First-principles data

Task: estimate the r2SCAN result for KMnCrO4F (space group No. 33).
Answer: total magnetic moment 0.00 μB per formula unit

Task: estimate the r2SCAN+rVV10 result for BaMn2Sb2 (space group I4/mmm).
Answer: total magnetic moment 0.00 μB per formula unit

Task: estimate the r2SCANh result for Zn12Sn12As6P17N (space group P1).
Answer: total magnetic moment 0.00 μB per formula unit

Task: estimate the r2SCAN result for CsNa2HgF6 (space group No. 12).
Answer: total magnetic moment 0.00 μB per formula unit